DFT results

hybrid DFT (HSE06) gives hexagonal NiSn (P63/mmc) (-0.75% [0001] uniaxial strain) a theoretical electronic band gap of 0.00 eV.

hybrid DFT (HSE06) predicts that rhombohedral LaCeAl2O6 (R32) has a theoretical electronic band gap of 3.59 eV.

hybrid DFT (HSE06) predicts that tetragonal GaNbO4 (I-4) (in the unit cell of GaVO4) has a theoretical electronic band gap of 6.43 eV.

DFT (r2SCAN) gives orthorhombic Zn3Ga2Al3 (Cmcm) a theoretical electronic band gap of 0.00 eV.

SCAN predicts that trigonal Mo3Se2Te4 (P3m1) has a theoretical electronic band gap of 0.36 eV.

DFT (PBEsol) predicts that monoclinic In8AlGaP6Bi4 (C2) (in the unit cell of In8AlGaP6Sb4) has a theoretical electronic band gap of 0.00 eV.

hybrid DFT (HSE06) predicts that Zn8TeSe7 (F-43m) has a theoretical electronic band gap of 2.06 eV.

r2SCAN+rVV10 gives monoclinic Y6SiTe3S2 (C2/m) a theoretical electronic band gap of 0.00 eV.

HSE06 with spin-orbit coupling predicts that AgAuSe (C2/m) has a theoretical electronic band gap of 0.00 eV.

In experiments on As2O3 (monoclinic, P21/c) at ambient pressure, the band gap is 4.0 eV. HISS gives trigonal As2O3 (P31c) (at 2.5 gigapascals) a theoretical electronic band gap of 4.46 eV.

GW (G₀W₀@r2SCAN) gives Li2HgBr2I2 (P1) a theoretical electronic band gap of 4.35 eV.

hybrid DFT (HSE06) gives C16H11BrO2 (P-1) a theoretical electronic band gap of 3.53 eV.

Experimentally, unstrained HgSe (F-43m) has a band gap of 0.0 eV (zero-gap material). GW (G₀W₀@HSE06) gives cinnabar-type HgSe (P3221) (shear strain of +1.2% between the [11-20] and [1-100] directions) a theoretical electronic band gap of 1.72 eV.

DD-RSH-CAM predicts that triclinic C9H8ClNO3 (P-1) has a theoretical electronic band gap of 6.33 eV.

hybrid DFT (HSE06) predicts that monoclinic MnIrSe4 (P2/m) has a theoretical electronic band gap of 0.00 eV.

DFT (PBEsol) predicts that HfTi2SiO8 (Immm) (on the lattice of HfSn2SiO8) has a theoretical electronic band gap of 1.78 eV.